Computed values

formula & symmetry & system & functional & remark & result \\
\hline
FeCo6Ge & P-6m2 & - & GGA-PBEsol & - & electronic density of states near the Fermi level (within about 0.2 eV) 1.146 states/eV per atom; degree of spin polarisation around E_F -53.00 %; largest local spin magnetic moment μ_spin 2.395 μB; E_MAE (easy axis > 0) -0.109 meV/atom; magneto-crystalline anisotropy energy (MAE) per volume (positive values favour an easy axis) -1.636 MJ/m³; local orbital moment on the most magnetic species 0.053 μB \\
YRhGa2 & Cmcm & - & r²SCAN & - & product of resistivity and electron mean free path along the least favourable axis 12.9 ×10⁻¹⁶ Ω m² \\
C38-type manganese aluminum germanide & - & at p = 10 GPa & PET-OMat-S (machine-learned potential) & - & lowest Γ-point phonon frequency excluding acoustic modes (imaginary reported as negative) 133.1 cm-1 \\
PdTl2 & I4/mcm & - & r²SCAN & - & formation enthalpy -0.16 eV/atom \\
Cs2AgSbCl6 double perovskite & Fm-3m & - & r2SCAN+rVV10 & - & highest-frequency Cl NQR line 12.9 MHz \\
Fe2TiGe & P4/mmm & - & r²SCAN & - & color coordinate L* 78; color coordinate a* 1; b* 2; CIELAB chroma 2 \\
Li2Ni2PdO6 & C2/m & - & HSE & - & calculated bandgap 2.25 eV \\
VCo2Al3 & P4/mmm & - & r²SCAN & The state that began with all its spins parallel has moments of quite other sizes, and lies 28 meV per spin above this order in r2SCAN, which is far less than in the model. So its spins don't follow the model, and none of these values can be relied on & AFM–PM transition temperature T_N 957 K; MFA critical temperature T_c 1490 K; Curie-Weiss temperature θ_CW -1240 K; magnon bandwidth W 593 meV; max. magnon speed 170 km/s; smallest spin wave velocity 120 km/s \\
In2AlS4 & Fd-3m & - & r²SCAN & - & formation enthalpy -0.80 eV/atom \\
Ca2PdPt3Sn4 & P-4m2 & - & r²SCAN & - & Pd 4d orbital occupancy per atom 9.4; palladium 4d band centre (filled states only, Fermi level at zero) -3.28 eV; Pt 5d orbital occupancy per atom 9.1; platinum 5d band centre (filled states only, Fermi level at zero) -3.61 eV; Sn 5s orbital occupancy per atom 1.5; tin 5s band centre (filled states only, Fermi level at zero) -7.86 eV \\
AuNi3Sn3 & Cm & - & GGA-PBEsol & - & calculated bandgap 0.00 eV \\
Magnéli phase tetravanadium heptoxide & - & - & r²SCAN & - & saturation magnetic polarisation J_s 0.64 T; spin polarization P at the Fermi energy 100 % \\